Computed values

Within r2SCAN, a V3Sn/diamond (110) Schottky contact is found to have an interface energy of 2.79 J/m^2.
Within DSH, substitutional lead on the lithium site in LiMnBO3 (P-6, hexagonal) (1 in 6) (remark: not the ground state) is found to have a calculated largest gap near EF of 2.609 eV, a calculated energy gap between occupied and unoccupied states of 2.609 eV, a total magnetic moment per cell of 29 μB and a maximum spin magnetic moment on a single atom of 4.466 μB.
Within LDA+U, Ca2ZnS3 (P-3m1, trigonal) is found to have an average electron effective mass of 0.48 m_e.
Within r2SCAN, Ti2W7Sn (P4/mmm) is found to have a total magnetic moment per atom of 0.00 Bohr magnetons per atom.
Within r²SCAN+rVV10, C20H20CoN6O10 (P-1, triclinic) is found to have a Co 3d orbital occupancy per atom of 7.2, a band center ε_3d − E_VBM of occupied Co states of -1.81 eV, a C 2p orbital occupancy per atom of 2.6, a band center ε_2p − E_VBM of occupied C states of -6.11 eV, an O 2p orbital occupancy per atom of 4.6 and a band center ε_2p − E_VBM of occupied O states of -4.91 eV.
Within HSE06 + SOC, electrons as charge carriers in MoO3 (Pc, monoclinic) is found to have a Seebeck coefficient S at T = 900 K and doping concentration 1e+18 cm⁻³ of -807 uV/K, a Seebeck coefficient S at T = 900 K and doping concentration 1e+19 cm⁻³ of -609 uV/K, a Seebeck coefficient S at T = 900 K and doping concentration 1e+20 cm⁻³ of -411 uV/K and a Seebeck coefficient S at T = 900 K and doping concentration 1e+21 cm⁻³ of -217 uV/K.
A (211)-oriented surface of skutterudite RhAs3 (terminated by As over As and As) was studied in r2SCAN, where its work function equals 4.98 eV.
Within r²SCAN+rVV10 with HSE06 band edges, substitutional lithium on the cadmium site in Cd4Te3Se (R3m, rhombohedral) (site 3a at 0 0 0, in the growth that favours it most) is found to have a defect formation energy E^f for a mid-gap Fermi level of 0.30 eV.
Ac6OsO12 (R-3) was studied in r2SCAN, where its in-plane (ab) hole effective mass equals 10 m_e and its c-axis hole effective mass equals 11 m_e.
Within r2SCAN, CaHf4Rh5 (P4/mmm, tetragonal) is found to have an average Ca Bader charge of 1.31 e, an average Hf Bader charge of 1.65 e and an average Rh Bader charge of -1.58 e.
Within HSE06, Ca2MgReN4 (Pmn21, orthorhombic) is found to have a calculated VBM–CBM gap of 0.91 eV.
Ba6AuN3 (P21/m, monoclinic) was studied in HSE06, where its calculated VBM–CBM gap equals 0.00 eV.
Within GLLB-SC, inverse spinel Mg2TiO4 (Imma, orthorhombic) (+3% biaxial strain in the (001) plane) is found to have a calculated minimum direct band gap of 5.042 eV.
a calcium zirconate/KNb0.25Ta0.75O3 heterostructure on a (001) SrTiO3 substrate was studied in a dielectric-dependent hybrid + SOC (remark: this method failed a lab check: barrier for electrons), where its conduction-band offset (KNb0.25Ta0.75O3 minus CaZrO3) equals -2.539 eV.
Within r²SCAN+U, Na5Ce3O8 (R-3m, rhombohedral) is found to have a transport spin polarization of 100 %.
CaSb2F12 (C2, monoclinic) was studied in r²SCAN+rVV10 and r²SCAN, where its wavenumber ν̃ of the most intense IR line equals 583 cm^-1, its intensity of the strongest IR band equals 517 km/mol, its total integrated IR intensity equals 2952 km/mol and its highest polar longitudinal optical phonon frequency equals 724 cm^-1.
Mg8ZnN6 (P63/mcm, hexagonal) (at 300 K) was studied in r2SCAN, where its CV per unit volume equals 2.52 MJ/(m³ K) and its third- to second-order force ratio F3/F2 in percent at classical thermal displacements equals 16.
Within r²SCAN+rVV10, C10H9BrN2O3 (P-1) is found to have an average C Bader charge of 0.34 e, an average H Bader charge of 0.20 e, an average O Bader charge of -1.22 e, an average N Bader charge of -0.69 e and an average Br Bader charge of -0.06 e.
Mn3PtN antiperovskite was studied in r2SCAN, where its mean Bader basin volume V_Bader of Mn equals 10.1 Å3, its mean Bader basin volume V_Bader of Pt equals 23.5 Å3 and its mean Bader basin volume V_Bader of N equals 9.7 Å3.
Within r2SCAN, Ag4TeSe2S3 (C2/m) is found to have a calculated VBM–CBM gap of 0.00 eV.
Ti3Si (Pmmn, orthorhombic) was studied in HSE06, where its calculated VBM–CBM gap equals 0.00 eV.
Within r²SCAN+rVV10, P63/mmc Ru(10-11) on Pmc21 AlGaN2(100) [wurtzite (11-20)] (remark: this method failed a lab check: work of separation) is found to have an interface separation energy of 2.88 J/m^2.
A (331)-oriented surface of fluorite CaF2 (terminated by F over Ca, from the bulk band edges) was studied in HSE06, where its surface electron affinity χ equals -0.46 eV.
Within r²SCAN+rVV10, an orthorhombic Cu3Sn (001)/orthorhombic calcium bromide (100) stack is found to have a d_min (film–substrate) of 2.61 Å and an interface dipole of -1.00 eV.